Computed values

At the r2SCAN level, Ti4C3N (space group Pm-3m) shows a hull distance of 0.0 meV/atom, a cohesive energy (E_coh) of 7.05 eV per atom, a DOS at EF of 0.21 per eV per atom, an unrenormalized Sommerfeld coefficient γ0 of 4.00 mJ/(mol K²) and a calculated density of 5.04 g/cm³.

At the r2SCAN, quasi-harmonic to first order, at constant pressure, with the electrons' part, if any level, LaTi4S8 (space group R-3m) shows a Cp(300 K) from r2SCAN of 299 J/(mol K).